Calculated properties

[r2SCAN meta-GGA] tetragonal Ca2MgPt3Zn4 (P-4m2, #115): states at Fermi level with spin-orbit coupling = 0.36 per eV per atom, cohesive energy with spin-orbit coupling = 3.38 eV/atom
[r2SCAN meta-GGA] orthorhombic Ti3Ta2Rh (Cmmm, #65): states at Fermi level with spin-orbit coupling = 1.07 per eV per atom, cohesive energy with spin-orbit coupling = 5.95 eV/atom
[r2SCAN meta-GGA] tetragonal Pt9Sn2Bi (P4/mmm, #123): states at Fermi level with spin-orbit coupling = 0.37 per eV per atom
[r2SCAN meta-GGA] orthorhombic Ta2Co3Rh3 (Pmmm, #47): states at Fermi level with spin-orbit coupling = 0.54 per eV per atom, cohesive energy with spin-orbit coupling = 5.95 eV/atom
[r2SCAN meta-GGA] monoclinic Ir3Te4Se2 (C2/m, #12): states at Fermi level with spin-orbit coupling = 0.20 per eV per atom
[r2SCAN+rVV10] trigonal BaLaCu2Sb2 (P-3m1, #164): states at Fermi level with spin-orbit coupling = 0.50 per eV per atom
[r2SCAN meta-GGA] orthorhombic Rh2SiBi (Pmc2_1, #26): states at Fermi level with spin-orbit coupling = 0.21 per eV per atom
[r2SCAN meta-GGA] orthorhombic Ti2TaMn2 (Cmcm, #63): states at Fermi level with spin-orbit coupling = 0.55 per eV per atom, cohesive energy with spin-orbit coupling = 4.74 eV/atom
[r2SCAN+rVV10] rhombohedral Sb2Se2S (R-3m, #166): states at Fermi level with spin-orbit coupling = 0.001 per eV per atom
[r2SCAN+rVV10] LaAuSnS (R-3m): states at Fermi level with spin-orbit coupling = 0.30 per eV per atom
[r2SCAN+rVV10] rhombohedral Hf3SbS8 (R-3m, #166): states at Fermi level with spin-orbit coupling = 0.14 per eV per atom
[r2SCAN meta-GGA] Zr4PtCu3 (Pmm2): states at Fermi level with spin-orbit coupling = 0.73 per eV per atom, cohesive energy with spin-orbit coupling = 5.29 eV/atom
[r2SCAN+rVV10] monoclinic Ba2In2Bi2As (C2/m, #12): states at Fermi level with spin-orbit coupling = 0.27 per eV per atom
[r2SCAN meta-GGA] tetragonal Mn2Fe2IrPtAl2 (P-4m2, #115): states at Fermi level with spin-orbit coupling = 0.43 per eV per atom, cohesive energy with spin-orbit coupling = 4.77 eV/atom
[r2SCAN meta-GGA] CaNi2Pt3 (P6/mmm): states at Fermi level with spin-orbit coupling = 0.57 per eV per atom, cohesive energy with spin-orbit coupling = 4.94 eV/atom
[r2SCAN meta-GGA] orthorhombic Sc4IrGa3 (Pmm2, #25): states at Fermi level with spin-orbit coupling = 0.63 per eV per atom